Q: What does DFT (r2SCAN) give for Y2MnSi2 (C2/m)?
A: The volume of the unit cell is 404.0 Å³ and the number of atoms in the cell is 20.

Q: What does SevenNet-l3i5 (machine-learned potential) give for In$_{2}$O (Imma, orthorhombic)?
A: The cell volume is 238.6 Å³, the number of formula units Z is 4 and the volume per atom is 19.89 Å³.

Q: What does DFT (r2SCAN) give for PtCo2Ni2Si10 (R3m)?
A: The volume of the unit cell (hexagonal axes) is 597.4 Å³ and the number of formula units Z is 3.

Q: What does SCAN+rVV10 give for C$_{3}$H$_{9}$ClSi (P2$_{1}$/m, monoclinic)?
A: The unit cell volume is 292.1 Å³ and the number of formula units Z is 2.

Q: What does DFT (r2SCAN) give for Ga$_{3}$Al$_{2}$N$_{2}$P$_{3}$ (I$\bar{4}$m2, tetragonal)?
A: The unit-cell volume (20 atoms) is 321.0 Å³ and the volume per atom is 16.05 Å³.

Task: estimate the r2SCAN+rVV10 result for EuGe$_{15}$SiTe$_{31}$ (P1, triclinic).
Answer: cell volume 1601 Å³, number of atoms in the cell 48 and volume per atom 33.36 Å³

Q: What does DFT (PBEsol) give for Hg$_{2}$SnGeP$_{4}$ (I$\bar{4}$, tetragonal)?
A: The cell volume V is 376.7 Å³, the number of atoms in the cell is 16 and the volume per atom is 23.54 Å³.

Task: estimate the DFT (r2SCAN) result for CaWO4 (I41/a).
Answer: unit-cell volume 311.7 Å³, number of atoms in the cell 24 and volume per atom 12.99 Å³

Q: What does DFT (r2SCAN) give for Rh$_{2}$Cu$_{3}$ (R$\bar{3}$m, rhombohedral)?
A: The volume of the unit cell (hexagonal axes) is 188.5 Å³ and the number of formula units Z is 3.

Task: estimate the DFT (r2SCAN) result for KBa$_{2}$WO$_{5}$(OH) (P1, triclinic).
Answer: unit cell volume (Z = 1) 170.4 Å³ and volume per atom 15.49 Å³

Q: What does PET-OMat-S (machine-learned potential) give for K$_{3}$Sc$_{3}$Se$_{2}$STe$_{3}$ (Cm, monoclinic)?
A: The unit cell volume (Z = 2) is 698.1 Å³.

Task: estimate the MACE-MPA-0 (machine-learned potential) result for YCo$_{5}$ (P6/mmm, hexagonal).
Answer: unit cell volume 82.99 Å³ and number of atoms in the cell 6